Calculated properties

Crystal	Space group	System	Theory	Remark	Electronic specific-heat coefficient γ [mJ/(mol K²)]	measured
tetragonal NiCr	P4/mmm, tetragonal	-	PBEsol+DMFT	-	8.190	-
trigonal MoTa3Ge2C2	P3m1, trigonal	-	PBEsol+DMFT	-	8.176	-
tetragonal IrCr5	P4/mmm, tetragonal	+3% biaxial strain in the (001) plane, other dimensions held	PBEsol+DMFT	-	22.986	-
orthorhombic TiZrSi4 (100)	Pmma, orthorhombic	3.6 Å film	PBEsol+DMFT	-	8.004	-
tetragonal Al3Cr4	I4/mmm, tetragonal	+1.6% biaxial strain in the (001) plane	PBEsol+DMFT	-	33.005	-
L12-ordered Pt3Co	-	+1.5% uniaxial strain along [110]	PBEsol+DMFT	-	87.48	-
L12 Fe3Ga	Pm-3m	-2.25% uniaxial strain along [111], other dimensions held	PBEsol+DMFT	-	99.16	-
Ni2BiSb	Amm2	-	PBEsol+DMFT	-	6.676	-
tetragonal ZnNiIrTa	I-4m2, tetragonal	-	PBEsol+DMFT	-	1.984	-
orthorhombic AuPd3	Cmmm, orthorhombic	-	PBEsol+DMFT	-	17.648	-
TlFeSe2	C2/m	-	PBEsol+DMFT	not the ground state	11.480	-
tetragonal NiZrSi (001)	I4/mmm, tetragonal	12.9 Å film	PBEsol+DMFT	-	2.283	-
D019 Co3W	P6_3/mmc, hexagonal	-	PBEsol+DMFT	-	18.796	-
tetragonal Ga4CoSc5	P4/mmm, tetragonal	-2% biaxial strain in the (001) plane	PBEsol+DMFT	-	18.56	-
rhombohedral CuCo3WTa	R3m, rhombohedral	-	PBEsol+DMFT	-	32.352	-
Cu3Au-type Pt3V (311)	-	3.5 Å film	PBEsol+DMFT	-	34.112	-
tetragonal Co2CdP2	I4/mmm, tetragonal	-	PBEsol+DMFT	-	12.580	-
tetragonal Au4Nb (100)	I4/m, tetragonal	9.6 Å film	PBEsol+DMFT	-	10.270	-
tetragonal NiPtIrTa	I-4m2, tetragonal	-	PBEsol+DMFT	-	8.496	-
H-phase AlTi2C	-	+4.5% biaxial strain in the (10-10) plane, other dimensions held	PBEsol+DMFT	-	3.468	unstrained AlTi2C (MAX phase, P63/mmc): Sommerfeld coefficient 4.6 mJ/(mol K²) (low-temperature heat capacity)
hexagonal Ga3Fe2Ti3	P-62m, hexagonal	-	PBEsol+DMFT	-	17.736	-
orthorhombic Zr3NbC2N2	Cmmm, orthorhombic	-	PBEsol+DMFT	-	6.392	-
TaV2C2	R-3m	-	PBEsol+DMFT	-	7.580	-
LaCuO3	Pm-3m	at 16 GPa	PBEsol+DMFT	-	3.135	-